Simulation summary

ZrCu3Si2 [C2/m] by r²SCAN → V_zz(Zr) 2.56 ×10²¹ V/m², η_Q(Zr) 0.30, magnitude of the Zr quadrupole coupling constant 10.9 MHz, highest Zr NQR frequency 3.21 MHz
Ca2MnO3 (calcium manganese oxide) [I4/mmm] by r²SCAN+U → largest local spin moment inside an integration sphere 4.28 μ_B